DFT results

| Formula | Space group | Case | Functional | Remark | Result |
|---|---|---|---|---|---|
| cubic Ba2O6SeSr | Fm-3m | nitrogen dopant on an oxygen site | r2SCAN with HSE06 band edges | - | zero phonon line (hole capture at charge -1) 2.29 eV; relaxation energy (hole capture at charge -1) 0.98 eV; mean phonon energy (hole capture at charge -1) 51 meV; lower bound on the Huang Rhys factor (hole capture at charge -1) 19.2; classical barrier to nonradiative capture (hole capture at charge -1) 0.44 eV; emission peak if radiative (hole capture at charge -1) 1.31 eV |
| orthorhombic AlIn2N3 | Cmc21 | iron dopant on an indium site | r2SCAN with HSE06 band edges | - | zero phonon line (electron capture at charge +1) 1.52 eV |
| tetragonal As4BeSn2Zn | I-4 | antimony dopant on a tin site, site 2d at 0 0.5 0.75 | r2SCAN with HSE06 band edges | - | zero phonon line (hole capture at charge 0) 0.89 eV; relaxation energy (hole capture at charge 0) 0.15 eV; mean phonon energy (hole capture at charge 0) 25 meV; lower bound on the Huang Rhys factor (hole capture at charge 0) 5.9; classical barrier to nonradiative capture (hole capture at charge 0) 0.93 eV; emission peak if radiative (hole capture at charge 0) 0.74 eV |
| orthorhombic ordered Cd0.5Zn0.5S | Pmc21 | vanadium dopant on a zinc site | r2SCAN with HSE06 band edges | - | zero phonon line (hole capture at charge 0) 1.91 eV; relaxation energy (hole capture at charge 0) 0.48 eV; mean phonon energy (hole capture at charge 0) 33 meV; lower bound on the Huang Rhys factor (hole capture at charge 0) 14.5; classical barrier to nonradiative capture (hole capture at charge 0) 1.06 eV; emission peak if radiative (hole capture at charge 0) 1.43 eV |
| Mg2GeO4 | Pnma | O vacancy, site 8d at 0.16 0.52 0.27 | r2SCAN with HSE06 band edges | further charges may be stable | zero phonon line (electron capture at charge +2) 2.91 eV; relaxation energy (electron capture at charge +2) 2.24 eV; mean phonon energy (electron capture at charge +2) 14 meV; lower bound on the Huang Rhys factor (electron capture at charge +2) 154.8; classical barrier to nonradiative capture (electron capture at charge +2) 0.05 eV |
| wurtzite CdSe | - | titanium dopant on a cadmium site | r2SCAN+rVV10 with HSE06 band edges | - | zero phonon line (electron capture at charge +2) 0.83 eV; relaxation energy (electron capture at charge +2) 0.30 eV; mean phonon energy (electron capture at charge +2) 23 meV; lower bound on the Huang Rhys factor (electron capture at charge +2) 12.7; classical barrier to nonradiative capture (electron capture at charge +2) 0.24 eV; emission peak if radiative (electron capture at charge +2) 0.53 eV |
| Ca2MgAs2 | Cmc21 | interstitial As | r2SCAN+rVV10 with HSE06 band edges | further charges may be stable | zero phonon line (electron capture at charge +1) 1.07 eV; relaxation energy (electron capture at charge +1) 0.55 eV; emission peak if radiative (electron capture at charge +1) 0.53 eV; emission width at 300 K (electron capture at charge +1) 0.41 eV |
| cotunnite-type CaF2 | - | lithium dopant on a calcium site | r2SCAN with HSE06 band edges | - | zero phonon line (electron capture at charge 0) 8.79 eV; relaxation energy (electron capture at charge 0) 3.07 eV; mean phonon energy (electron capture at charge 0) 52 meV; lower bound on the Huang Rhys factor (electron capture at charge 0) 59.5; classical barrier to nonradiative capture (electron capture at charge 0) 2.67 eV; emission peak if radiative (electron capture at charge 0) 5.72 eV |
| trigonal Ba5O9Pt2 | P321 | yttrium dopant on a barium site, site 2d at 1/3 2/3 0.25 | r2SCAN with HSE06 band edges | - | zero phonon line (hole capture at charge 0) 2.34 eV; relaxation energy (hole capture at charge 0) 1.31 eV; mean phonon energy (hole capture at charge 0) 36 meV; lower bound on the Huang Rhys factor (hole capture at charge 0) 36.4; classical barrier to nonradiative capture (hole capture at charge 0) 0.20 eV; emission peak if radiative (hole capture at charge 0) 1.03 eV |
| monoclinic Ca5S6Sr | C2/m | native sulfur interstitial | r2SCAN with HSE06 band edges | - | zero phonon line (electron capture at charge +1) 2.96 eV; relaxation energy (electron capture at charge +1) 0.52 eV; emission peak if radiative (electron capture at charge +1) 2.44 eV; emission width at 300 K (electron capture at charge +1) 0.41 eV |
| brannerite-type MgO6V2 | C2/m | nitrogen dopant on an oxygen site, site 4i at 0.31 0 0.44 | r2SCAN with HSE06 band edges | - | zero phonon line (electron capture at charge 0) 2.24 eV; relaxation energy (electron capture at charge 0) 0.80 eV; mean phonon energy (electron capture at charge 0) 71 meV; lower bound on the Huang Rhys factor (electron capture at charge 0) 11.3; classical barrier to nonradiative capture (electron capture at charge 0) 0.65 eV; emission peak if radiative (electron capture at charge 0) 1.44 eV |
| PtGeSe | Pca21 | Pt vacancy | r2SCAN with HSE06 band edges | further charges may be stable | zero phonon line (hole capture at charge +1) 0.45 eV; relaxation energy (hole capture at charge +1) 0.34 eV; mean phonon energy (hole capture at charge +1) 15 meV; lower bound on the Huang Rhys factor (hole capture at charge +1) 23.0; classical barrier to nonradiative capture (hole capture at charge +1) 0.01 eV |
| cubic ordered Cd0.75Zn0.25Se | P-43m | native selenium interstitial | r2SCAN+rVV10 with HSE06 band edges | - | zero phonon line (electron capture at charge +1) 1.34 eV; relaxation energy (electron capture at charge +1) 0.24 eV; mean phonon energy (electron capture at charge +1) 22 meV; lower bound on the Huang Rhys factor (electron capture at charge +1) 11.0; classical barrier to nonradiative capture (electron capture at charge +1) 1.26 eV; emission peak if radiative (electron capture at charge +1) 1.10 eV |
| antifluorite K2PtCl6 | Fm-3m | Sr on K's site | r2SCAN+rVV10 with HSE06 band edges | further charges may be stable | zero phonon line (hole capture at charge 0) 2.15 eV; relaxation energy (hole capture at charge 0) 0.96 eV; mean phonon energy (hole capture at charge 0) 26 meV; lower bound on the Huang Rhys factor (hole capture at charge 0) 36.8; classical barrier to nonradiative capture (hole capture at charge 0) 0.37 eV; emission peak if radiative (hole capture at charge 0) 1.19 eV |
| orthorhombic ordered CdTe0.75S0.25 | Pmn21 | fluorine dopant on a sulfur site | r2SCAN+rVV10 with HSE06 band edges | - | zero phonon line (hole capture at charge -1) 1.01 eV; relaxation energy (hole capture at charge -1) 0.42 eV; mean phonon energy (hole capture at charge -1) 15 meV; lower bound on the Huang Rhys factor (hole capture at charge -1) 27.3; classical barrier to nonradiative capture (hole capture at charge -1) 0.21 eV; emission peak if radiative (hole capture at charge -1) 0.59 eV |
| monoclinic As3SbSi2Zn2 | C2 | silicon-site vacancy | r2SCAN with HSE06 band edges | further charges may be stable | zero phonon line (hole capture at charge -2) 0.83 eV; relaxation energy (hole capture at charge -2) 0.17 eV; mean phonon energy (hole capture at charge -2) 18 meV; lower bound on the Huang Rhys factor (hole capture at charge -2) 9.6; classical barrier to nonradiative capture (hole capture at charge -2) 0.65 eV; emission peak if radiative (hole capture at charge -2) 0.66 eV |
| rhombohedral O6ScY3 | R-3 | fluorine dopant on an oxygen site, site 18f at 0.03 0.21 0.4 | DFT-HSE06 | - | zero phonon line (hole capture at charge 0) 5.54 eV; relaxation energy (hole capture at charge 0) 1.38 eV; mean phonon energy (hole capture at charge 0) 52 meV; lower bound on the Huang Rhys factor (hole capture at charge 0) 26.7; classical barrier to nonradiative capture (hole capture at charge 0) 3.12 eV; emission peak if radiative (hole capture at charge 0) 4.15 eV |
| 3R-WSe2 | R3m | interstitial W | r2SCAN+rVV10 with HSE06 band edges | further charges may be stable | zero phonon line (hole capture at charge 0) 0.88 eV; relaxation energy (hole capture at charge 0) 0.14 eV; mean phonon energy (hole capture at charge 0) 18 meV; lower bound on the Huang Rhys factor (hole capture at charge 0) 7.8; classical barrier to nonradiative capture (hole capture at charge 0) 1.00 eV; emission peak if radiative (hole capture at charge 0) 0.74 eV |
| tetragonal In2Se4Te | I4/m | indium-site vacancy | r2SCAN+rVV10 with HSE06 band edges | - | zero phonon line (electron capture at charge 0) 1.62 eV; relaxation energy (electron capture at charge 0) 1.46 eV; mean phonon energy (electron capture at charge 0) 12 meV; lower bound on the Huang Rhys factor (electron capture at charge 0) 126.6; classical barrier to nonradiative capture (electron capture at charge 0) 0.00 eV |
| orthorhombic AlO3Y | - | nitrogen dopant on an oxygen site, site 8d at 0.21 0.54 0.71 | r2SCAN with HSE06 band edges | further charges may be stable | zero phonon line (electron capture at charge 0) 4.87 eV |
| orthorhombic HfS3Sn | Pnma | sulfur-site vacancy, site 4c at 0.27 0.25 0.22 | r2SCAN+rVV10 with HSE06 band edges | further charges may be stable | zero phonon line (hole capture at charge 0) 0.95 eV; relaxation energy (hole capture at charge 0) 0.29 eV; mean phonon energy (hole capture at charge 0) 21 meV; lower bound on the Huang Rhys factor (hole capture at charge 0) 13.8; classical barrier to nonradiative capture (hole capture at charge 0) 0.38 eV; emission peak if radiative (hole capture at charge 0) 0.66 eV |
| tetragonal ordered Sr0.5Ca0.5O | I41/amd | strontium-site vacancy | r2SCAN with HSE06 band edges | - | zero phonon line (electron capture at charge -1) 3.54 eV; relaxation energy (electron capture at charge -1) 0.84 eV; mean phonon energy (electron capture at charge -1) 45 meV; lower bound on the Huang Rhys factor (electron capture at charge -1) 18.6; classical barrier to nonradiative capture (electron capture at charge -1) 2.17 eV; emission peak if radiative (electron capture at charge -1) 2.70 eV |
| rhombohedral GaInO3 | R-3 | nitrogen dopant on an oxygen site | r2SCAN with HSE06 band edges | further charges may be stable | zero phonon line (hole capture at charge -1) 2.25 eV; relaxation energy (hole capture at charge -1) 0.91 eV; mean phonon energy (hole capture at charge -1) 49 meV; lower bound on the Huang Rhys factor (hole capture at charge -1) 18.6; classical barrier to nonradiative capture (hole capture at charge -1) 0.50 eV; emission peak if radiative (hole capture at charge -1) 1.35 eV |
| rhombohedral I3Sc | R-3 | aluminum dopant on a scandium site | r2SCAN+rVV10 with HSE06 band edges | - | zero phonon line (hole capture at charge -1) 2.67 eV; relaxation energy (hole capture at charge -1) 0.19 eV; mean phonon energy (hole capture at charge -1) 19 meV; lower bound on the Huang Rhys factor (hole capture at charge -1) 10.3; classical barrier to nonradiative capture (hole capture at charge -1) 7.88 eV; emission peak if radiative (hole capture at charge -1) 2.48 eV |